Compound & Space group & Theory & Result \\
\hline
Li1 Pt3 Sn4 Sr2 & No. 115 & DFT (PBEsol) & cell volume (Z = 1) 228.1 Å³ \\
Si2 Ti1 Zr1 & No. 31 & PET-OMat-S (machine-learned potential) & cell volume 131.0 Å³; number of formula units Z 2 \\
Ca1 Pt1 Sr1 & No. 216 & r2SCAN+rVV10 & cell volume (Z = 4) 360.1 Å³; volume per atom 30.01 Å³ \\
Mg1 O4 Si1 Zn1 & No. 36 & rigid-ion Morse (force field) & cell volume (Z = 4) 254.4 Å³ \\
SrZrO$_3$ (SZO) & No. 74 & MACE-MPA-0 (machine-learned potential) & cell volume 288.4 Å³; number of atoms in the cell 20; volume per atom 14.42 Å³ \\
Se1 Sn2 Te1 & No. 166 & DFT (PBE) & cell volume (hexagonal axes) 360.7 Å³; number of formula units Z 3; volume per atom 30.06 Å³ \\
BiO(NO$_3$) (bismuthyl nitrate) & No. 11 & optB86b-vdW & cell volume 190.2 Å³; number of atoms in the cell 12 \\
Ga1 Nb1 S2 Se2 & No. 6 & PBE+D3(BJ) & cell volume (6 atoms) 129.2 Å³ \\
Mn1 Pd1 S2 & No. 166 & PET-OMat-S (machine-learned potential) & cell volume (hexagonal axes) 198.1 Å³; number of atoms in the cell 12 \\
Ge1 O6 Si2 & No. 5 & vdW-DF2 & cell volume 237.9 Å³; number of atoms in the cell 18 \\
Ag1 Au6 Fe2 & No. 12 & EAM (force field) & cell volume (18 atoms) 281.7 Å³; volume per atom 15.65 Å³ \\
Ir1 O6 Sr2 Ti1 & No. 127 & DFT (PBE) & cell volume (Z = 2) 246.9 Å³ \\
AlScTa2O8 & P2 & DFT (PBEsol) & cell volume 130.0 Å³; number of formula units Z 1; volume per atom 10.83 Å³ \\
Ag1 Ni2 Sn1 & No. 225 & SevenNet-l3i5 (machine-learned potential) & cell volume 238.2 Å³; number of formula units Z 4; volume per atom 14.88 Å³ \\
Pt1 Te1 & No. 166 & r2SCAN+D4 & cell volume (hexagonal axes) 276.4 Å³; number of formula units Z 6 \\
orthorhombic zinc monoantimonide & No. 61 & r2SCAN+rVV10 & cell volume (Z = 8) 384.8 Å³; volume per atom 24.05 Å³ \\
YHfCu4Al2 & P-6m2 & DFT (PBEsol) & cell volume 126.1 Å³; number of atoms in the cell 8 \\
Ag2 Ca1 P2 Sr1 & No. 164 & r2SCAN meta-GGA & cell volume 132.4 Å³; number of atoms in the cell 6; volume per atom 22.06 Å³ \\
Be2 C1 N4 Si1 & No. 7 & HSE06 hybrid DFT & cell volume (16 atoms) 114.7 Å³ \\
Eu1 Fe1 Mg7 Ru4 & No. 44 & PBE+U & cell volume (26 atoms) 477.6 Å³ \\
cubic pyrochlore scandium pyrogermanate & - & r2SCAN meta-GGA & cell volume 887.0 Å³; number of formula units Z 8 \\
Cs6 S6 Sn1 Zn1 & No. 8 & DFT (PBE) & cell volume (28 atoms) 1059 Å³ \\
Au (gold) & No. 225 & CHGNet 0.3.0 (machine-learned potential) & cell volume (4 atoms) 72.60 Å³ \\
Mg2MoInO6 & R3 & DFT (PBEsol) & cell volume (hexagonal axes, Z = 3) 331.7 Å³ \\
Ca(OH)$_2$ (slaked lime) & No. 164 & r2SCAN+rVV10 & cell volume (5 atoms) 52.50 Å³ \\
CaTaNbO6 & P-31c & r2SCAN meta-GGA & cell volume 239.0 Å³; number of formula units Z 2 \\
Ni1 Y2 Zn1 & No. 123 & MACE-MPA-0 (machine-learned potential) & cell volume 84.49 Å³; number of atoms in the cell 4 \\
Au1 Ge1 La1 Pd1 Sn1 & No. 129 & DFT (PBE) & cell volume (Z = 2) 223.3 Å³ \\
Al1 As1 Ga1 P1 & No. 24 & SevenNet-l3i5 (machine-learned potential) & cell volume 353.8 Å³; number of formula units Z 4; volume per atom 22.11 Å³ \\
Au2 O5 Ru1 & No. 107 & r2SCAN+D3(BJ) & cell volume (16 atoms) 230.5 Å³; volume per atom 14.40 Å³ \\
Al2 Ga1 N4 Sc1 & No. 111 & SevenNet-0+D3(BJ) (machine-learned potential) & cell volume 93.08 Å³; number of formula units Z 1 \\
Al2 Ni1 & No. 225 & r2SCAN meta-GGA & cell volume 178.9 Å³; number of formula units Z 4 \\